Computed values

* AgTeSe3 [#12], electrons: HSE06 + spin-orbit coupling Seebeck coefficient at room temperature and a carrier concentration of 1e+18 cm⁻³ -283 uV/K, Seebeck coefficient at room temperature and a carrier concentration of 1e+19 cm⁻³ -166 uV/K, Seebeck coefficient at room temperature and a carrier concentration of 1e+20 cm⁻³ -71 uV/K, Seebeck coefficient at room temperature and a carrier concentration of 1e+21 cm⁻³ -16 uV/K